GaAl₂In₃N₆ [Cm, monoclinic] by DFT (r2SCAN) → volume of the unit cell (24 atoms) 314.1 Å³
Mg4TiSiO8 [P21/m] by r2SCANh → cell volume V 299.6 Å³, number of atoms in the cell 28
CrMnKF₆ [P4/nmm, tetragonal] by DFT (PBE) → cell volume V (Z = 2) 268.4 Å³
GaMo [I4₁/amd, tetragonal] by DFT (PBEsol) → unit cell volume (Z = 8) 242.9 Å³
Ga₄GeTe₇ [P3̄m1, trigonal] by DFT (LDA) → conventional cell volume 307.9 Å³, number of atoms in the cell 12
GaZrSc₂ [P4/mmm, tetragonal] by DFT (PBEsol) → unit-cell volume (Z = 1) 82.04 Å³, volume per atom 20.51 Å³
2H-YCuO2 [P63/mmc] by hybrid DFT (HSE06) → volume of the unit cell 122.6 Å³, number of atoms in the cell 8
Sn₂AuPt₉ [P4/mmm, tetragonal] by DFT (r2SCAN) → cell volume (12 atoms) 193.6 Å³
NaB₄P₅ [P4̄m2, tetragonal] by DFT (r2SCAN) → cell volume V 545.2 Å³, number of atoms in the cell 40
Li₂TiF₆ (lithium hexafluorotitanate) [P3̄1m, trigonal] by LDA+U → volume of the unit cell 85.58 Å³, number of atoms in the cell 9
Ni₉TiZr₂ [P6₃/mmc, hexagonal] by DFT (r2SCAN) → unit cell volume 296.4 Å³, number of formula units Z 2
Zn₃MgO₄ [Cm, monoclinic] by rigid-ion Morse (force field) → unit cell volume 187.8 Å³, number of formula units Z 2
Au₂Cu₄Sr₃ [C2/m, monoclinic] by DFT (r2SCAN) → unit cell volume 417.4 Å³, number of formula units Z 2, volume per atom 23.19 Å³
Ag₃Pd₂ [R3̄m, rhombohedral] by DFT (r2SCAN) → volume of the conventional unit cell (hexagonal axes) 243.5 Å³, number of atoms in the cell 15
CdCeKCl₆ [P3̄1c, trigonal] by r2SCAN+U → conventional cell volume (Z = 2) 576.4 Å³
NbTl₃O₄ [P6₃, hexagonal] by r2SCANh → conventional cell volume 395.2 Å³, number of formula units Z 2
AlB5N6 [Amm2] by MACE-MPA-0+D3(BJ) (machine-learned potential) → volume of the unit cell 225.9 Å³, number of formula units Z 2, volume per atom 9.412 Å³
TiCr₂MnO₆ [R3, rhombohedral] by r2SCAN+U → cell volume (hexagonal axes, Z = 3) 306.9 Å³
AlPtTa [F4̄3m, cubic] by r2SCAN+SOC → cell volume V (Z = 4) 219.2 Å³, volume per atom 18.27 Å³
hexagonal pentatantalum trisilicide by DFT (r2SCAN) → conventional cell volume 254.2 Å³, number of atoms in the cell 16
MnRbSb [P4/nmm, tetragonal] by PET-OMat-S (machine-learned potential) → unit-cell volume (6 atoms) 200.6 Å³
In3TeF7 [Cm] by SevenNet-0+D3(BJ) (machine-learned potential) → cell volume 510.2 Å³, number of formula units Z 2
TiCuSr₂O₅ [P4mm, tetragonal] by r2SCAN+U → cell volume V (Z = 1) 119.1 Å³, volume per atom 13.23 Å³
Al2B2AsP3 [Pm] by DFT (LDA) → unit-cell volume 127.2 Å³, number of atoms in the cell 8